Simulation summary

r2SCAN+U gives Tl3Mn2As2F13 (C2/m) a magnetic moment of 0.00 μB/formula unit.
r2SCAN+U+rVV10 gives monoclinic Cl₆KMgNi (C2) a magnetic moment of 0.00 μB/formula unit.
hybrid DFT (HSE06) predicts that monoclinic Fe₂Ir₃Pt₃Rh (Cm) (remark: not the ground state) has a magnetic moment of 9.34 μB/formula unit.
DFT (PBE) predicts that hexagonal CoLa₂Ni₇Zn₂ (P6̄m2) (remark: another spin order may be lower) has a magnetic moment of 1.78 μB/formula unit.
optB86b-vdW gives rhombohedral CrZn₃Zr₂ (R3̄m) a magnetic moment of 0.00 μB/formula unit.
DFT (r2SCAN) predicts that Zr2RuRhSb2 (P-4m2) has a magnetic moment of 0.00 μB/formula unit.
DFT (r2SCAN) predicts that tetragonal C₂CaMn₂ (I4/mmm) has a magnetic moment of 0.00 μB/formula unit.
DFT (r2SCAN) gives tetragonal BCa₃N₃ (P4/mmm) a magnetic moment of 0.00 μB/formula unit.
DFT (PBEsol) gives trigonal Al₂Fe₉Zn (P3̄m1) (remark: another spin order may be lower) a magnetic moment of 20.24 μB/formula unit.
r2SCAN+rVV10 gives triclinic Br₆PtSe₂ (P1̄) a magnetic moment of 0.00 μB/formula unit.
hybrid DFT (HSE06) gives monoclinic B₆O₁₀Pb (C2/c) a magnetic moment of 0.00 μB/formula unit.
DFT (r2SCAN) predicts that RbRhF6 (R-3) has a magnetic moment of 0.00 μB/formula unit.
revPBE gives MoFe2Al (Fm-3m) (remark: not the ground state) a magnetic moment of 0.83 μB/formula unit.
r2SCAN+rVV10 gives monoclinic Ag₃As₄CsHg₂Se₁₂Sn (C2) a magnetic moment of 0.00 μB/formula unit.
hybrid DFT (HSE06) predicts that Ba2MnO3 (P-3m1) (remark: another spin order may be lower) has a magnetic moment of 5.00 μB/formula unit.
r2SCAN+rVV10 predicts that orthorhombic Cs₂Hg₂S₂Te (Amm2) has a magnetic moment of 0.00 μB/formula unit.
DFT (r2SCAN) predicts that rhombohedral FeNaO₃ (R3̄c) (remark: not the ground state) has a magnetic moment of 0.00 μB/formula unit.
DFT (r2SCAN) predicts that tetragonal C₄HfTa₄ (I4/m) has a magnetic moment of 0.00 μB/formula unit.
rev-vdW-DF2 gives monoclinic Br₅ClGe (C2) a magnetic moment of 0.00 μB/formula unit.
optB86b-vdW gives monoclinic Cu₂GeI₄ (P2/m) a magnetic moment of 0.00 μB/formula unit.
hybrid DFT (HSE06) gives monoclinic CuIn₂PSe₂ (Cc) a magnetic moment of 0.00 μB/formula unit.
PBE0 gives trigonal BaMoO₆P (P312) (remark: another spin order may be lower) a magnetic moment of 1.00 μB/formula unit.
PBE+U predicts that cubic Cr₄F₆Mg₃O₆ (I4̄3m) (remark: another spin order may be lower) has a magnetic moment of 12.01 μB/formula unit.
r2SCAN+rVV10 predicts that monoclinic FeNi₂Pt (Pm) (remark: another spin order may be lower) has a magnetic moment of 5.01 μB/formula unit.
hybrid DFT (HSE06) gives Li2TlSb (Fm-3m) a magnetic moment of 0.00 μB/formula unit.
r2SCAN+rVV10 gives triclinic Ag₂GeSe₂Te₂Zn (P1) a magnetic moment of 0.00 μB/formula unit.
r2SCANh predicts that zinc silicate phase IV has a magnetic moment of 0.00 μB/formula unit.
DFT (r2SCAN) predicts that tetragonal O₄TcTi (I4₁md) has a magnetic moment of 0.00 μB/formula unit.
DFT (PBE) gives orthorhombic CoP₅Pd₄Sr₄ (Cmcm) (remark: another spin order may be lower) a magnetic moment of 0.53 μB/formula unit.
r2SCAN+rVV10 gives rhombohedral Al₅BiP₄ (R3̄m) a magnetic moment of 0.00 μB/formula unit.
DFT (r2SCAN) predicts that monoclinic Al₃CuTi₆ (P2₁/m) has a magnetic moment of 0.00 μB/formula unit.
DFT (PBE) predicts that ReTe2 (P-3m1) (remark: another spin order may be lower) has a magnetic moment of 1.06 μB/formula unit.